First-principles data

trigonal PbPdIrO6 in P-31c, no. 163; r2SCAN; n-type DOS effective mass: 20 mₑ; Nc at room temperature: 2.3e+21 cm⁻³; energy separation to the next conduction band of the same spin: 0.05 eV; hole mass: 0.49 mₑ; hole density-of-states effective mass: 1.1 mₑ; effective density of states in the valence band at room temperature: 2.8e+19 cm⁻³
hexagonal Zr6CuGa2 in P-62m, no. 189; r2SCAN; absorption cross section per unit volume of a small sphere in water from 400 to 700 nm: 17 μm²/μm³; absorption cross section per unit volume of a small sphere in water from 700 to 1350 nm: 5.3 μm²/μm³
monoclinic C12H14O7 in P2_1, no. 4; r2SCAN+rVV10 shifted to the HSE06 gap; optical absorption edge at 1 μm⁻¹ (direct transitions only): 5.38 eV; computed E_onset − Eg: 0.00 eV; optical absorption edge at 10 μm⁻¹ (direct transitions only): 5.42 eV; coefficient of direct absorption for 589 nm light: 0.00 per μm; ideal solar cell efficiency for a 0.5 μm thick absorber with direct absorption only: 0.0 %
Ba2Ca2Ni3C5 in C2/m; r2SCAN; Ba-5d N(EF) per eV per Ba atom: 0.26; Ca-3d N(EF) per eV per Ca atom: 0.12; Ni-3d N(EF) per eV per Ni atom: 0.17; C-2p N(EF) per eV per C atom: 0.078
monoclinic Na2Hf2O5 in C2/m, no. 12, +1.5% axial strain along [100] at fixed cross-section; optB88-vdW; computed minimum direct band gap: 3.536 eV
wurtzite zinc selenide; PBEsol; lowest ω_opt(Γ) (< 0 if imaginary): 55.36 cm⁻¹; directionally averaged lattice thermal conductivity κL at room temperature: 16.70 W/mK; lattice thermal conductivity perpendicular to the c axis at room temperature: 16.31 W/mK; lattice thermal conductivity κL along c at room temperature: 17.48 W/mK; mean phonon thermal conductivity κph at room temperature, excluding phonon-isotope scattering: 17.47 W/mK [experiment: ZnSe (F-43m): thermal conductivity 0.19 W/(cm K) (300 K, lattice part); ZnSe (cubic, F-43m): thermal conductivity 18 W/(m K) (single crystal)]
orthorhombic ZnAlVO5 in Pnnm, no. 58; derived from HSE06, and from the study of self-trapping (r2SCAN, with the carrier's self-interaction removed), with any spin-orbit correction; computed bandgap with any SOC correction, minus the depth of the electron polaron level: 2.04 eV
cubic Hf6Zn23Si in Fm-3m, no. 225; r2SCAN; nearest-neighbour Zn–Zn distance: 2.49 angstrom; shortest Hf–Si bond length: 2.56 angstrom
Pm-3m ScAl3 (111) on a Fm-3m CdF2 (111) substrate; r2SCAN+rVV10 (remark: this method failed a lab check: work of separation); separation work: 1.23 J/m²
Pd2InAl in P21; r2SCAN; per-atom electron population of the occupied Al(3p) states: 2.1; centre of gravity of the occupied Al 3p states with respect to the Fermi energy: -3.66 eV
tetragonal MgBeSe2 in I-42d, no. 122, vacancy on the magnesium sublattice, in the growth limit that most favours this defect; r2SCAN with HSE06 band edges (remark: further charges may be stable); formation energy with the Fermi level at midgap: 1.00 eV
monoclinic Np(PO4)Cl in C2/m, no. 12; r2SCAN; effective electron mass in the b direction: 8.2 mₑ
monoclinic Cu2Si2O5 in P2_1/c, no. 14; r2SCAN+U+rVV10; bulk modulus: 30 GPa
monoclinic VFe2NiPt in P2/m, no. 10, periodic 1/1 multilayer; MACE-MPA-0 (machine-learned potential); ΔHf: -0.2 eV per atom
cubic hafnium oxysulfide in P2_13, no. 198; r2SCAN; maximum Pockels coefficient r_max: 2.93 pm/V; maximum electro-optic figure of merit n³r: 48.9 pm/V; maximum n³r/ε with ε along the applied field: 3.18 pm/V; refractive index n: 2.554
triclinic NiSeO2 in P1, no. 1; r2SCAN+U; computed direct band gap: 1.65 eV
cubic VMn in Pm-3m, no. 221, without spin polarization; r2SCAN; modulus of rigidity: 138 GPa; Young's modulus: 353 GPa
trigonal SrAu2Te2 in P-3m1, no. 164; r2SCAN+rVV10; density of electronic states at εF: 0.034 per eV per atom
hexagonal YZrNbB6 in P6mm, no. 183, (10-13) slab; r2SCAN; γ_surf: 2.6 J/m²
tetragonal NdZnSbO in P4/nmm, no. 129, n-type conduction; HSE06; (S²σ/τ)_max at room temperature: 6.5 ×10¹⁰ W/(m K² s); (S²σ/τ)_max at T = 600 K: 26 ×10¹⁰ W/(m K² s); (S²σ/τ)_max at T = 900 K: 56 ×10¹⁰ W/(m K² s)
triclinic C11H14Cl2F4N2OOs in P-1, no. 2; r2SCAN+rVV10; ΔHf: -0.5 eV per atom
tetragonal ordered CdSn0.5Ge0.5N2 in I-4, no. 82, lattice fixed to that of Zn2SnGeN4; r2SCAN; mean distance to the closest neighbouring atom: 1.903 angstrom; average distance from the Cd site to its 4 nearest neighbors: 2.136 angstrom
monoclinic nickel gallium sulfide in C2/m, no. 12, uniaxially strained by -3% along [010]; OFR2; net magnetic moment μ: 0.0 μB/atom
cubic Sc2RuCu in Fm-3m, no. 225; PBEsol; volume per atom: 16 Å³ per atom